First-principles data

According to HSEsol, tetragonal Rh-Ag compound RhAg5 (space group P4/mmm) has a cell volume of 97.68 Å³ and a number of formula units Z of 1. According to DFT-LDA, cubic W-Ta compound W3Ta (space group Pm-3n) has a conventional cell volume (8 atoms) of 128.6 Å³. According to DFT (PBEsol), cubic hafnium nitride (Hf4N) (space group Pm-3m) has a conventional cell volume of 88.47 Å³, a number of atoms in the cell of 5 and a volume per atom of 17.69 Å³. At the r2SCAN meta-GGA level, tetragonal Rb-Rh-Hg compound RbRhHg4 (space group P4/mmm) shows a unit cell volume of 179.6 Å³ and a number of formula units Z of 1.